First-principles data

| compound | space group | method | result |
|---|---|---|---|
| CaMg3Sn2 | C2/m | r2SCAN | Fermi-level density of states g(E_F) in the presence of SOC 0.27 per eV per atom |
| Zr4MnRuO | F-43m | r2SCAN | shear modulus G 73 GPa; modulus of elasticity 185 GPa |